Computed values

[BEEF-vdW] RuOsIrBe [P4mm], compare: mixture: BEEF-vdW formation energy = -0.178 eV atom⁻¹, Bayesian error estimate for the energy of formation (BEEF-vdW) = 0.023 eV atom⁻¹, ensemble spread of the energy of decomposition into competing phases = 12 meV/atom, fraction of the ensemble in which it is lower in energy than the mixture of competing phases = 0.0 %